Calculated properties

rev-vdW-DF2 run on SeSn3Te2 [P-3m1, trigonal] finished: cell volume (Z = 1) = 183.4 Å³, volume per atom = 30.57 Å³